First-principles data

S₅Ti (Cmcm, orthorhombic) / r2SCAN+D4 / solar absorptance of a flat surface 61 % / −Re(ε)/Im(ε) at a wavelength of 633 nm 0.00 / R at 633 nm 37 % / polarization contrast in reflectance at 633 nm 19 points
titanium monoselenide (P6̄m2, hexagonal) / r2SCAN+D4 / solar absorptance of a flat surface 51 % / −Re(ε)/Im(ε) at a wavelength of 633 nm 0.00 / R at 633 nm 47 % / polarization contrast in reflectance at 633 nm 5 points